{"compound": "CsPdPtGe₂(001)", "space_group": "#119", "system": "slab: large", "method": "DFT-r2SCAN", "adsorption energy of H by r2SCAN [eV]": 0.42, "adsorption energy of CO by r2SCAN [eV]": -0.37, "adsorption energy of H less that of CO by r2SCAN [eV]": 0.79}